First-principles data

PBE run on KLaTi2O6 in No. 123 finished: cell volume V = 122.4 Å³, number of formula units Z = 1
BEEF-vdW run on Ni31Si12 in P321 finished: cell volume V (43 atoms) = 479.4 Å³, volume per atom = 11.15 Å³
PBEsol run on BaSrTi2O6 in Fm-3m finished: cell volume (40 atoms) = 486.8 Å³, volume per atom = 12.17 Å³
r²SCAN+rVV10 run on MoTeO6 in No. 148 finished: conventional cell volume (hexagonal axes) = 282.2 Å³, number of formula units Z = 3, volume per atom = 11.76 Å³
LDA run on InGaSTe in No. 1 finished: volume of the conventional unit cell = 103.6 Å³, number of formula units Z = 1
r²SCAN+rVV10 run on Mo2C8O2NCl4 in No. 38 finished: volume of the conventional unit cell = 957.4 Å³, number of atoms in the cell = 68
r2SCAN run on K2NiF4-type SRO214 finished: volume of the unit cell = 189.8 Å³, number of atoms in the cell = 14
r2SCAN run on BaLiBi in P63/mmc finished: volume of the conventional unit cell (Z = 2) = 201.1 Å³
Stillinger-Weber (force field) run on Cd2HgZn2Te5 in No. 160 finished: volume of the unit cell (hexagonal axes, 30 atoms) = 945.6 Å³
r2SCAN run on W3Mo4 in C2/m finished: unit-cell volume (Z = 2) = 221.4 Å³
PET-MAD-S 1.6 (machine-learned potential) run on ScZrInGa in No. 99 finished: cell volume V = 81.26 Å³, number of formula units Z = 1
LDA run on Al4TeSe5 in No. 5 finished: unit cell volume = 417.5 Å³, number of formula units Z = 2
LDA run on AuGaS2 in P3m1 finished: unit cell volume (4 atoms) = 82.25 Å³
vdW-DF-cx run on Bi4SnTe7 in No. 164 finished: conventional cell volume = 401.5 Å³, number of formula units Z = 1
PBEsol run on columbium in No. 227 finished: volume of the conventional unit cell = 437.8 Å³, number of atoms in the cell = 24
PBE run on Ru3Cu3Al2 in No. 166 finished: volume of the conventional unit cell (hexagonal axes) = 323.5 Å³, number of formula units Z = 3, volume per atom = 13.48 Å³
LDA run on Sc3Ga2N5 in C2/m finished: unit cell volume = 206.4 Å³, number of formula units Z = 2
r2SCAN run on CaAuF4 in I4/mcm finished: cell volume = 338.9 Å³, number of formula units Z = 4
SevenNet-l3i5 (machine-learned potential) run on cubic lanthanum(III) oxide in No. 206 finished: cell volume = 1483 Å³, number of atoms in the cell = 80
HSE06 run on Mg2Sn2PAs3 in No. 5 finished: unit cell volume (16 atoms) = 431.2 Å³, volume per atom = 26.95 Å³
vdW-DF-C09 run on NiCu2In in P4/mmm finished: cell volume V (4 atoms) = 52.98 Å³, volume per atom = 13.25 Å³
GFN1-xTB (tight binding) run on Ga3Al3NAs5 in No. 25 finished: unit cell volume = 248.3 Å³, number of atoms in the cell = 12
PBE run on disilver selenide in No. 19 finished: cell volume V = 246.6 Å³, number of atoms in the cell = 12, volume per atom = 20.55 Å³
PBEsol run on corundum vanadium trioxide in No. 167 (remark: not the ground state) finished: volume of the unit cell (hexagonal axes, Z = 6) = 283.3 Å³